| crystal | space group | method | remark | result |
|---|---|---|---|---|
| Pb3Ge5 | Pmm2, no. 25 | PBEsol | - | cell volume (Z = 1) 233.1 Å³ |
| LiFeO2 | P63mc | rigid-ion Morse (force field) | not the ground state | cell volume V 69.17 Å³; number of formula units Z 2 |
| NbTiAl10 | R-3, no. 148 | r2SCAN | - | unit cell volume (hexagonal axes) 574.3 Å³; number of atoms in the cell 36; volume per atom 15.95 Å³ |
| HfAlC2 | P4/mmm, no. 123 | vdW-DF-cx | - | unit-cell volume (4 atoms) 45.42 Å³ |
| RbCaH3 | Pm-3m | r²SCAN+rVV10 | - | unit cell volume (5 atoms) 90.65 Å³ |
| SmYNBr3 | C2/m, no. 12 | r²SCAN+rVV10 | - | cell volume V 627.8 Å³; number of formula units Z 4 |
| MgZnSn2As4 | Fmm2 | r2SCAN | - | cell volume 843.6 Å³; number of formula units Z 4 |
| CsKNa2Te2 | P-3m1 | r²SCAN-L | - | volume of the conventional unit cell 220.3 Å³; number of formula units Z 1; volume per atom 36.72 Å³ |
| RhZrSbSe5 | Pm | r²SCAN+rVV10 | - | unit cell volume (Z = 6) 1134 Å³ |
| La3Ag3Al8 | Immm, no. 71 | r2SCAN | - | cell volume 589.4 Å³; number of atoms in the cell 28; volume per atom 21.05 Å³ |
| Heusler Pd2HfAl | Fm-3m, no. 225 | SCAN | - | cell volume (Z = 4) 255.0 Å³; volume per atom 15.94 Å³ |
| LaCa4Mg | P4/mmm, no. 123 | GAM | - | unit-cell volume 229.2 Å³; number of formula units Z 1; volume per atom 38.20 Å³ |
| HfAl2 | P6/mmm, no. 191 | vdW-DF3-opt2 | - | unit-cell volume 52.14 Å³; number of formula units Z 1 |
| KAgBeF5 | C2/c, no. 15 | r2SCAN | - | unit cell volume (Z = 4) 457.9 Å³; volume per atom 14.31 Å³ |
| L10 MnPd | P4/mmm | PBEsol | - | cell volume (Z = 1) 27.97 Å³; volume per atom 13.99 Å³ |
| LaSiAl3 | I4mm, no. 107 | PBEsol+D3(BJ) | - | unit-cell volume (Z = 2) 190.8 Å³; volume per atom 19.08 Å³ |
| TlTaO4 | Cmc21, no. 36 | MACE-MPA-0 (machine-learned potential) | - | unit cell volume (Z = 4) 348.4 Å³; volume per atom 14.52 Å³ |
| Lu4Te5 | P-1 | r2SCAN | - | conventional cell volume 540.2 Å³; number of atoms in the cell 18 |
| Sc2AlN3 | P-3m1 | PET-OMAD-S+D3(BJ) (machine-learned potential) | - | volume of the conventional unit cell 59.74 Å³; number of atoms in the cell 6 |
| Ca2ZnAl2Si3 | P3m1 | r2SCAN | - | cell volume V 169.1 Å³; number of atoms in the cell 8 |
| PbTaO4 | P63/mmc, no. 194 | r²SCAN+rVV10 | - | unit-cell volume 147.5 Å³; number of formula units Z 2 |
| CrNi3 | P4/mmm, no. 123 | r2SCAN | - | conventional cell volume (Z = 1) 42.17 Å³ |
| Sc6NiPd2Zn3 | Cmmm | r2SCAN | - | cell volume 427.1 Å³; number of formula units Z 2; volume per atom 17.79 Å³ |
| AuPdIn | C2/m, no. 12 | SG4 | - | unit cell volume (Z = 4) 205.7 Å³; volume per atom 17.14 Å³ |